| Crystal | Space group | System | Method | Remark | Result |
|---|---|---|---|---|---|
| Al1 Ga3 P3 Sb1 | R3m, rhombohedral | constrained to the Ga3AlP3As lattice | r²SCAN | - | mean distance to the nearest neighbour 2.342 Å; mean distance from the Sb site to its 4 nearest neighbours 2.518 Å |
| rhombohedral Al4C3 | - | +3.6% shear, axes [1-100] and [11-20] | HSE06 | - | mean distance to the nearest neighbour 1.953 Å; shortest distance from Al to its first shell of neighbours 1.913 Å; longest distance from Al to its first shell of neighbours 2.206 Å |
| Cs2NaLuBr6 | Fm-3m | on the lattice of Cs2NaLuCl6 | HSE06 | - | mean distance to the nearest neighbour 2.903 Å; mean distance from the Br site to its 2 nearest neighbours 2.692 Å |
| Ge1 Ir1 | P4/nmm, tetragonal | constrained to the NiGe lattice | r²SCAN | - | mean distance to the nearest neighbour 2.338 Å; mean distance from the Ir site to its 10 nearest neighbours 2.601 Å |
| F1 H2 K2 Rb1 | I4/mmm, tetragonal | (001) plane strained biaxially by +1.5%, remaining dimensions unchanged | r²SCAN | - | mean distance to the nearest neighbour 2.796 Å; shortest distance from K to its first shell of neighbours 2.764 Å; longest distance from K to its first shell of neighbours 2.865 Å |
| Na1 Se1 Te1 Y1 | R3m, rhombohedral | constrained to the NaBiSeTe lattice | r²SCAN | - | mean distance to the nearest neighbour 3.023 Å; mean distance from the Y site to its 6 nearest neighbours 3.011 Å |
| Co5 Ni1 (10-10) surface | P-62m, hexagonal | 3.7-Å-thick slab | r²SCAN | - | mean distance to the nearest neighbour 2.360 Å; distance between the film's outermost nuclei 2.364 Å; shortest distance between two atoms 2.298 Å |
| demicheleite-(Br) (BiSBr) | Pnma | +3.6% biaxial strain in the (010) plane, other dimensions held | r²SCAN+D3(BJ) | - | mean distance to the nearest neighbour 2.740 Å; shortest distance from Bi to its first shell of neighbours 2.599 Å; longest distance from Bi to its first shell of neighbours 3.022 Å |
| PtIn2 | Fm-3m | +3% shear strain between [110] and [001] | r²SCAN | - | mean distance to the nearest neighbour 2.758 Å; shortest distance from Pt to its first shell of neighbours 2.758 Å; longest distance from Pt to its first shell of neighbours 2.793 Å |
| NaCdPO4 | I-4 | +3% biaxial strain in the (100) plane, other dimensions held | r²SCAN | - | mean distance to the nearest neighbour 1.758 Å; shortest distance from Na to its first shell of neighbours 2.362 Å; longest distance from Na to its first shell of neighbours 2.385 Å |
| Ag1 Hg3 | Pmm2, orthorhombic | constrained to the Au3Ag lattice | r²SCAN | - | mean distance to the nearest neighbour 2.866 Å; mean distance from the Hg site to its 12 nearest neighbours 2.916 Å |
| Ba2 O5 Sc2 | P4/mmm, tetragonal | constrained to the Ba2In2O5 lattice | r²SCAN | - | mean distance to the nearest neighbour 2.250 Å; mean distance from the Sc site to its 5 nearest neighbours 2.102 Å |
| Rb2Li2RhO4 | C2/m | on the lattice of K2Li2RhO4 | PBEsol | - | mean distance to the nearest neighbour 2.058 Å; mean distance from the Rb site to its 8 nearest neighbours 2.807 Å |
| Co2 Si2 Ti1 | I4/mmm, tetragonal | constrained to the Co2HfSi2 lattice | r²SCAN | - | mean distance to the nearest neighbour 2.349 Å; mean distance from the Ti site to its 16 nearest neighbours 2.940 Å |
| F2 O1 | I41/amd, tetragonal | - | r²SCAN+D3(BJ) | doubtful: two programs disagree under rVV10 | mean distance to the nearest neighbour 1.402 Å; lattice constant a 7.177 Å; mean distance from the F site to its first shell of neighbours 1.402 Å |
| Cl4 Fe1 K1 (001) surface | P21/c, monoclinic | 14.6-Å-thick slab | HSE06 | - | mean distance to the nearest neighbour 2.385 Å; distance between the film's outermost nuclei 13.86 Å; shortest distance between two atoms 2.187 Å |